formula & symmetry & functional & remark & result \\
\hline
rhombohedral Sn4Ir2Mn & R-3m & DFT-PBEsol & not the ground state & volume of the conventional unit cell (hexagonal axes, 21 atoms) 398.5 Å³ \\
trigonal Cu2ScYGe2 & P3m1 & DFT-PBEsol & - & volume of the conventional unit cell (6 atoms) 102.5 Å³ \\
monoclinic Cd5MgTe6 & Cm & DFT-HSE06 & - & volume of the conventional unit cell (24 atoms) 841.6 Å³; volume per atom 35.07 Å³ \\
triclinic Pb4Cd2Se3S3 & P1 & DFT-PBEsol & - & volume of the conventional unit cell 301.7 Å³; number of atoms in the cell 12; volume per atom 25.14 Å³ \\
orthorhombic NbWSi2 & Immm & DFT-PBEsol & - & volume of the conventional unit cell (8 atoms) 118.5 Å³ \\
rhombohedral Nb2HfC2 & R-3m & r2SCAN+rVV10 & - & volume of the conventional unit cell (hexagonal axes) 200.5 Å³; number of atoms in the cell 15 \\
L12-ordered PtFe3 & - & PET-OMat-S (machine-learned potential) & - & volume of the conventional unit cell 52.24 Å³; number of formula units Z 1 \\
Ti2Ni-type RhHf2 & - & DFT-r2SCAN & - & volume of the conventional unit cell 1862 Å³; number of formula units Z 32 \\
NaMnO2 & P21/c & r2SCAN+U+rVV10 & - & volume of the conventional unit cell 84.08 Å³; number of atoms in the cell 8 \\
tetragonal AlCoRuTa & P4mm & DFT-r2SCAN & - & volume of the conventional unit cell 55.22 Å³; number of atoms in the cell 4; volume per atom 13.80 Å³ \\
rhombohedral iron(III) fluoride & - & r2SCAN+U & - & volume of the conventional unit cell (hexagonal axes) 307.7 Å³; number of atoms in the cell 24 \\
Mg2InAl3O8 & R-3m & SevenNet-l3i5 (machine-learned potential) & - & volume of the conventional unit cell (hexagonal axes) 446.0 Å³; number of formula units Z 3 \\